According to DFT-PBEsol, LaBi (space group Fm-3m, No. 225) has a calculated energy band gap of 0.0 eV. Experimentally, it has a band gap of 0 eV (NaCl type, a metal, no gap).
According to DFT-HSE06, NaAcPo2 (space group R-3m) has a calculated energy band gap of 2.0 eV.
According to DFT-HSE06, 8H-SiC has a calculated energy band gap of 2.7 eV. In experiments on it, the band gap is 2.86 eV (8H, indirect, exciton gap).
According to DFT-HSE06, AcIF2 (space group P-3m1, No. 164) has a calculated energy band gap of 5.4 eV.
At the DFT-HSE06 level, Li4MnNb2WO12 (space group P1) shows a calculated energy band gap of 3.2 eV.
According to HSE06+D3, Cd2GeSiP4 (space group I-4, No. 82) has a calculated energy band gap of 2.0 eV.
According to DFT-HSE06, PdSeS (space group P3m1) has a calculated energy band gap of 0.0 eV. In the lab, PdSeS (PdS2 type) shows a band gap of 0.65 eV.
At the r2SCAN+rVV10 level, Ag6IrCl12 (space group R-3, No. 148) shows a calculated energy band gap of 0.0 eV.
At the LAK level, CsZnAs (space group P-6m2, No. 187) shows a calculated energy band gap of 0.7 eV.
At the DFT-HSE06 level, BaCu2TiS4 (space group I222) shows a calculated energy band gap of 1.7 eV.
According to DFT-HSE06, NaMnHfS3 (space group P2_1/m, No. 11) has a calculated energy band gap of 0.0 eV.
At the DFT-r2SCAN level, LaHf4N6 (space group Cmcm) shows a calculated energy band gap of 0.0 eV.
According to PBE+D3, PdSe (space group P4_2/mbc, No. 135) has a calculated energy band gap of 0.2 eV. As measured, PdSe (P42/m) has a band gap of 0.2 eV (thermal gap).
According to r2SCAN+SOC, MgZn2SbS4 (space group I-42m, No. 121) has a calculated energy band gap of 0.0 eV.
At the DFT-HSE06 level, Sc2GaP (space group Cmcm, No. 63) (biaxially strained by -1% in the (001) plane) shows a calculated energy band gap of 0.0 eV.
According to r2SCANh, Cs2AgIn3Te6 (space group C2/c, No. 15) has a calculated energy band gap of 2.0 eV.